Q: What does HSE06 + spin-orbit coupling give for n-type carriers in tetragonal Ba3SiS5 (space group I4/mcm)?
A: The maximum power factor per unit relaxation time (PF/τ) for Seebeck magnitudes ≥ 100 μV/K at room temperature is 5.9 ×10¹⁰ W/(m K² s).

Task: estimate the r2SCAN + spin-orbit coupling result for n-type carriers in monoclinic ZnWO4 (space group P2/c).
Answer: maximum PF/τ at room temperature 5.4 ×10¹⁰ W/(m K² s), maximum PF/τ at 600 K 15 ×10¹⁰ W/(m K² s) and maximum PF/τ at 900 K 21 ×10¹⁰ W/(m K² s)

Task: estimate the r2SCAN + spin-orbit coupling result for holes in Cu2In2Se3S (space group C2) (remark: The undoped crystal's own electrons and holes change the coefficient by 10 μV/K or more up to 10¹⁸ per cm³ at 300 K, up to 10¹⁹ at 600 K and up to 10²⁰ at 900 K, and the second set's often at heavier doping and lower temperature too. Those values, of which some even have their sign reversed, hang on the gap, and on giving electrons and holes the same relaxation time. r2SCAN usually makes a gap too narrow. HSE06 gives these bands a gap of 0.85 eV).
Answer: maximum PF/τ at room temperature 16 ×10¹⁰ W/(m K² s), maximum PF/τ at 600 K 43 ×10¹⁰ W/(m K² s) and maximum PF/τ at 900 K 64 ×10¹⁰ W/(m K² s)

Q: What does r2SCAN + spin-orbit coupling give for n-type carriers in monoclinic Hf3SnO8 (space group P2)?
A: The maximum PF/τ at room temperature is 4.6 ×10¹⁰ W/(m K² s), the maximum PF/τ at 600 K is 14 ×10¹⁰ W/(m K² s) and the maximum PF/τ at 900 K is 25 ×10¹⁰ W/(m K² s).